1. InScAl2N4 in R-3m: DFT-PBEsol cell volume V (hexagonal axes) 242.2 Å³, number of formula units Z 3
2. C16H30Si2 in P-1: rVV10 (remark: doubtful: two programs disagree under rVV10) unit-cell volume 430.9 Å³, number of atoms in the cell 48
3. InAlN2 in P3m1: PET-OMat-S (machine-learned potential) cell volume V (4 atoms) 53.00 Å³
4. ScRhPtAl in F-43m: DFT-r2SCAN cell volume 246.1 Å³, number of formula units Z 4
5. B2NAs in P-3m1: rev-vdW-DF2 cell volume V (Z = 2) 93.02 Å³
6. Co2NiCu in P21/m: EAM (force field) cell volume V 89.86 Å³, number of formula units Z 2, volume per atom 11.23 Å³
7. Fe9Sn in C2/m: DFT-r2SCAN unit-cell volume (Z = 4) 502.0 Å³
8. Rb2BeO2 in I4/mmm: DFT-r2SCAN unit cell volume (10 atoms) 208.6 Å³, volume per atom 20.86 Å³
9. SrMgTl2 in Fm-3m: mBEEF cell volume V 454.1 Å³, number of atoms in the cell 16, volume per atom 28.38 Å³
10. LiMg2Ir3Ni3Ga3 in Imm2: BEEF-vdW unit cell volume (Z = 2) 324.9 Å³
11. SbAs3Se6 in P21/m: HSE06+D3 volume of the unit cell 473.0 Å³, number of atoms in the cell 20
12. Ag2CO3 in P21/m: SevenNet-0 (machine-learned potential) volume of the conventional unit cell 162.4 Å³, number of atoms in the cell 12
13. ScAlO3 in C2/m: DFT (LDA) cell volume V 201.9 Å³, number of atoms in the cell 20
14. LaY2AuO6 in P-1: DFT-r2SCAN volume of the conventional unit cell (10 atoms) 141.3 Å³
15. Cu2SbPS8 in C2: DFT (LDA) unit cell volume (24 atoms) 517.2 Å³, volume per atom 21.55 Å³
16. omega-Mo: DFT-PBE unit cell volume 48.30 Å³, number of atoms in the cell 3
17. Ti2MnCo2Sb3 in P3m1: DFT-r2SCAN unit cell volume (8 atoms) 147.1 Å³
18. cinnabar-type HgTe: SevenNet-l3i5 (machine-learned potential) unit cell volume 199.2 Å³, number of atoms in the cell 6, volume per atom 33.20 Å³
19. AcH3 in Fm-3m: r2SCAN+rVV10 volume of the conventional unit cell 194.6 Å³, number of atoms in the cell 16
20. YAl2 in Fd-3m: DFT-PBEsol volume of the unit cell 475.9 Å³, number of atoms in the cell 24
21. In3O4 in C2/m: DFT-r2SCAN unit cell volume 491.1 Å³, number of formula units Z 4
22. ScNbF8 in Amm2: DFT-PBEsol cell volume 238.4 Å³, number of formula units Z 2, volume per atom 11.92 Å³
23. γ-Si3N4 in Fd-3m: PBE+D3 unit-cell volume 471.7 Å³, number of atoms in the cell 56
24. SnSb2P2I2 in R3m: PBE+D3(BJ) unit cell volume (hexagonal axes) 564.1 Å³, number of formula units Z 3